compound; symmetry; method; remark; result
Be7SiN6; P42/nnm, No. 134; r²SCAN; -; "conventional cell volume 198.8 Å³; number of atoms in the cell 28"
Ta3Zr2C5; I4/mmm, No. 139; PBEsol; -; conventional cell volume (20 atoms) 232.3 Å³
Sc2Rh4ZnSn; R-3m, No. 166; HSE06; -; "conventional cell volume (hexagonal axes) 371.8 Å³; number of formula units Z 3"
Ba2YTaO6; Fm-3m; PBEsol; -; "conventional cell volume 599.3 Å³; number of formula units Z 4"
CaBiO3; P21/c, No. 14; PBEsol; -; conventional cell volume (Z = 4) 286.4 Å³
SrCa2I6; P-6, No. 174; LDA; -; "conventional cell volume (9 atoms) 294.0 Å³; volume per atom 32.66 Å³"
K4Cu12Se11; I-42m, No. 121; r2SCAN+rVV10; -; "conventional cell volume 1228 Å³; number of atoms in the cell 54"
CdMnTe2; R-3m, No. 166; MACE-MPA-0 (machine-learned potential); -; "conventional cell volume (hexagonal axes) 321.0 Å³; number of formula units Z 3"
AgGe2AsP2; Cmc21, No. 36; HSE06+D3; -; conventional cell volume (Z = 4) 503.3 Å³
Pr4Ru3Rh12Hg9B8; Cmmm, No. 65; r²SCAN; -; "conventional cell volume 1178 Å³; number of atoms in the cell 72"
CdSnO2; P4mm, No. 99; PBE+D3(BJ); -; conventional cell volume (Z = 1) 68.33 Å³
Ti2NbC2N; I4mm, No. 107; PBEsol; -; "conventional cell volume (12 atoms) 121.5 Å³; volume per atom 10.13 Å³"
MnCoPt2; P4/mmm, No. 123; PET-OMat-S (machine-learned potential); not the ground state; conventional cell volume (4 atoms) 55.16 Å³
Ge2SbS3; P21/m, No. 11; rVV10; -; conventional cell volume (12 atoms) 300.6 Å³
Zn2InGa; P4/mmm, No. 123; r2SCAN+rVV10; -; "conventional cell volume 71.29 Å³; number of formula units Z 1"
WPt2SSe5; P3m1, No. 156; r2SCAN+rVV10; -; conventional cell volume (Z = 1) 191.0 Å³
LaTaO4; P21; HSEsol; -; "conventional cell volume 320.6 Å³; number of formula units Z 4; volume per atom 13.36 Å³"
B4PAs2Sb; Pmm2, No. 25; GFN1-xTB (tight binding); -; conventional cell volume (8 atoms) 108.0 Å³
cadmium oxide; Fm-3m, No. 225; r²SCAN; -; "conventional cell volume 105.4 Å³; number of formula units Z 4; volume per atom 13.18 Å³"
K27NaLi4Si32; R3, No. 146; r²SCAN; -; conventional cell volume (hexagonal axes, Z = 3) 5860 Å³
ScRhCuSi2; I-4m2, No. 119; PBEsol; -; "conventional cell volume 147.2 Å³; number of formula units Z 2"
Ga2Al2N3As; Cm, No. 8; PBE; -; "conventional cell volume 221.0 Å³; number of atoms in the cell 16"
Zr6TiMo9Si2; P-3m1, No. 164; PBE; -; "conventional cell volume 321.1 Å³; number of atoms in the cell 18"
Au5Ag4Sb; P3m1, No. 156; SOGGA; -; conventional cell volume (10 atoms) 195.0 Å³
IrRu3Se8; R-3, No. 148; LDA; -; "conventional cell volume (hexagonal axes) 630.4 Å³; number of formula units Z 3; volume per atom 17.51 Å³"
WHfO4; Cmmm, No. 65; PBE; -; "conventional cell volume 146.1 Å³; number of atoms in the cell 12"
Ti2TaC3; P-3m1, No. 164; optB86b-vdW; -; conventional cell volume (6 atoms) 62.74 Å³
hexagonal Laves phase zirconium dialuminide; -; r²SCAN; -; "conventional cell volume 211.0 Å³; number of formula units Z 4"
V2AuAl; P4/mmm; r²SCAN; -; "conventional cell volume 59.80 Å³; number of formula units Z 1"
Nb3WO8; C2/m, No. 12; PBEsol; -; "conventional cell volume 275.4 Å³; number of atoms in the cell 24; volume per atom 11.47 Å³"
Rb10Cu2Cd3Sn3Sb2; Cmcm, No. 63; r²SCAN; -; "conventional cell volume 3178 Å³; number of formula units Z 4"
KLaTi2O6; P4/mmm, No. 123; SevenNet-l3i5 (machine-learned potential); -; conventional cell volume (Z = 1) 122.2 Å³